| compound | symmetry | theory | distance to the next valence band of its spin [eV] |
|---|---|---|---|
| calcium manganese arsenide (CaMn2As2) | I4/mmm, no. 139 | r2SCAN | 0.33 |